First-principles data

* Zr0.5Nb0.5C (Fm-3m), substitutionally disordered alloy: r2SCAN V/N 12.1 Å³ per atom
* BaDy2PdO5 (P4/mbm), at 300 K: r2SCAN κ_L along a in a single 100 nm grain 2.4 W/(m·K), κ_L along b in a single 100 nm grain 2.4 W/(m·K), intragranular κ_lat along the c axis (grain size 100 nm) 3.1 W/(m·K)
* tetragonal Co3GaAl2 (P4/mmm): r²SCAN-L N(E) within ~0.2 eV of E_F 0.532 states/eV per atom
* NaCl-type cerium monoxide, (001) face, slab thickness = 12.3 Å: PBEsol electron work function 2.24 eV
* tetragonal CaCoZnGa2 (P4/mmm): r2SCAN Ga-site V_zz -16.3 ×10²¹ V/m², η of the EFG at Ga 0.15, unsigned quadrupole coupling constant (QCC) of Ga 67.5 MHz, highest nuclear quadrupole resonance frequency of gallium 33.9 MHz
* InGaN2 (Pmc21): HSE06 + SOC Seebeck coefficient along a at zero doping and T = 900 K -620 uV/K, Seebeck coefficient S_b of the undoped material at 900 K -741 uV/K, intrinsic Seebeck coefficient along the c axis at 900 K -762 uV/K
* tetragonal Fe2MoAl (P4/mmm): r2SCAN formation energy per atom -0.04 eV/atom
* YAlSn2 (P4/mmm): r2SCAN volume-normalized absorption cross section of a small nanosphere in water (400–700 nm) 12 μm²/μm³, volume-normalized absorption cross section of a small nanosphere in water (700–1350 nm) 2.9 μm²/μm³
* trigonal NaZnMoF6 (P-31c): r²SCAN+U formation energy relative to the convex hull 15 meV per atom, theoretical density 4.12 g/cm3
* tetragonal BaCuTe2 (P4/nmm): r²SCAN+rVV10 formation energy per atom -1.08 eV/atom
* orthorhombic Ca4Cu3Zn (Pmm2): r2SCAN formation energy per atom -0.14 eV/atom
* wurtzite BeO (P63mc), +2% uniaxial strain along [1-100]: CHGNet 0.3.0 (machine-learned potential) E_strain 1.709 meV per atom, uniaxial stress σ (positive in tension) 4.179 GPa
* tetragonal ordered CuI0.5Cl0.5 (I-42d): r2SCAN ⟨q_Bader⟩(Cu) 0.51 e, ⟨q_Bader⟩(I) -0.37 e, ⟨q_Bader⟩(Cl) -0.65 e
* K2AgVS4 (Fddd): HSE06 optical dielectric constant 4.37, optical refractive index 2.09, optical anisotropy Δn 0.320, below-gap reflectance 0.124, optical polarizability 25.6 Å³ per formula unit
* rhombohedral SnAs2Te4 (R-3m): r²SCAN+rVV10 first-neighbor distance r(As–Te) 2.84 Å, first-neighbor distance r(Sn–Te) 3.10 Å
* triclinic C8H6O4 (P-1): PBEsol0 theoretical band gap E_g 4.32 eV